formula; space group; theory; volume of the conventional unit cell (Z = 2) [Å³]
monoclinic CuLi5O4; C2/m, no. 12; HSE06; 187.7